{"compound": "calcium sulphate", "space_group": "I41/amd, no. 141", "method": "r2SCAN", "calculated E_g (direct) [eV]": 6.806}
{"compound": "Hf3GeO8", "space_group": "P-43m, no. 215", "system": "CB electrons", "method": "HSE06+SOC", "600 K Seebeck coefficient when doped to 1e+18 carriers per cubic centimeter [μV/K]": -701, "600 K Seebeck coefficient when doped to 1e+19 carriers per cubic centimeter [μV/K]": -502, "600 K Seebeck coefficient when doped to 1e+20 carriers per cubic centimeter [μV/K]": -307, "600 K Seebeck coefficient when doped to 1e+21 carriers per cubic centimeter [μV/K]": -131}
{"compound": "SrGe2As2", "space_group": "P42mc, no. 105", "method": "r2SCAN+rVV10", "nearest-neighbour bond length d(Ge–As) [Å]": 2.41, "nearest-neighbour bond length d(Sr–As) [Å]": 3.26}
{"compound": "AgSbAsO6(11-3) slab", "space_group": "C2/c, no. 15", "system": "top layer O, then a half-occupied layer of Ag, AsO2 and O", "method": "r2SCAN", "surface energy per unit area [J/m2]": 0.78}
{"compound": "CuZrSi", "space_group": "Pnma, no. 62", "method": "r2SCAN", "s11(0 K) [1/TPa]": 4.79, "s22(0 K) [1/TPa]": 5.52, "s33(0 K) [1/TPa]": 5.87, "s12(0 K) [1/TPa]": -1.25, "s13(0 K) [1/TPa]": -1.15, "s23(0 K) [1/TPa]": -2.40}
{"compound": "Ca3BaS4", "space_group": "P4/mmm, no. 123", "method": "r2SCAN+rVV10", "calculated hydrostatic deformation potential of the lowest direct gap (dE/d ln V) [eV]": 2.59, "B [GPa]": 56.3}
{"compound": "Pt2MgGe", "space_group": "Cmcm, no. 63", "method": "r2SCAN", "interband contribution to ε_2 at 0.5 eV": 35, "interband contribution to ε_2 at 0.75 eV": 40, "interband contribution to ε_2 at 1 eV": 24, "interband contribution to ε_2 at 1.25 eV": 24, "interband contribution to ε_2 at 1.5 eV": 23, "interband contribution to ε_2 at 2 eV": 17}
{"compound": "Bi2O2Se", "space_group": "C2/c", "system": "(100) surface, ending in Bi over O, from the bulk band edges", "method": "r2SCAN+rVV10", "conduction band minimum below the vacuum level [eV]": 3.22}
{"compound": "Sn2Cd2SbP3", "space_group": "C2, no. 5", "method": "r2SCAN+rVV10", "root mean square displacement (RMSD) of Cd along the crystallographic a axis at 298 K [Å]": 0.131, "b-axis RMS displacement of Cd at 298 K [Å]": 0.130, "root-mean-square displacement of cadmium along the c axis at 298 K [Å]": 0.129, "root mean square displacement (RMSD) of Sn along the crystallographic a axis at 298 K [Å]": 0.101, "b-axis RMS displacement of Sn at 298 K [Å]": 0.106, "root-mean-square displacement of tin along the c axis at 298 K [Å]": 0.106}
{"compound": "YRh4In6", "space_group": "I-42m", "method": "r2SCAN", "free-carrier plasma frequency [eV]": 2.73, "Fermi velocity v_F (rms) [×10⁵ m/s]": 3.35, "λ × ρ_0 [×10⁻¹⁶ Ω m²]": 24.4, "ω_p,min [eV]": 2.26, "plasma frequency along the direction where it is highest [eV]": 2.94, "ρλ product along the best axis [×10⁻¹⁶ Ω m²]": 21.7}
{"compound": "NaLaAg2Cl6", "space_group": "R3", "system": "at 6 GPa", "method": "evGW0@PBEsol", "calculated energy band gap [eV]": 4.89}
{"compound": "HgLaMg2P3", "space_group": "P63/mmc, no. 194", "method": "HSE06", "lowest optical-branch frequency at the BZ center (negative for an imaginary mode) [cm^-1]": 23.54}